At the r²SCAN level, CdKSb [P4/nmm] shows a magnetic moment per formula unit of 0.00 μB. According to r²SCAN, Ir7Ru6U4 [C2/m] has a magnetic moment per formula unit of 0.00 μB. At the r²SCAN level, TaAsO4 [Pna21] shows a magnetic moment per formula unit of 0.00 μB. At the r²SCAN level, BiCd2O2(AsO4) [Cmc21] shows a magnetic moment per formula unit of 0.00 μB. At the r²SCAN+rVV10 level, Ga2SeS5 [P1] shows a magnetic moment per formula unit of 0.00 μB. According to r²SCAN, AuInSc [P-62m] has a magnetic moment per formula unit of 0.00 μB. According to vdW-DF-cx, F6GdK3 [P2_1/c] has a magnetic moment per formula unit of 7.0 μB. According to r²SCAN, CrMnPt2 [Pmmm] has a magnetic moment per formula unit of 0.00 μB. At the HSE03 level, AuCrSe4 [P2/m] shows a magnetic moment per formula unit of 0.00 μB. At the r²SCAN level, GaN [Fm-3c] shows a magnetic moment per formula unit of 0.00 μB. According to r²SCAN, Cl3V [P-31m] (remark: another spin order may be lower) has a magnetic moment per formula unit of 2.0 μB. According to r²SCAN, Ca2CuIn [P6_3/m] has a magnetic moment per formula unit of 0.00 μB. At the r²SCAN level, Ba8F23Li6Mg2N [Imm2] shows a magnetic moment per formula unit of 0.00 μB. According to r²SCAN, Ba2BiGe2 [Pmn2_1] has a magnetic moment per formula unit of 0.00 μB. According to HSE06, Fe5In [P-3m1] (remark: another spin order may be lower) has a magnetic moment per formula unit of 14.24 μB. According to HSE12, CoGaMn [I4mm] has a magnetic moment per formula unit of 5.32 μB.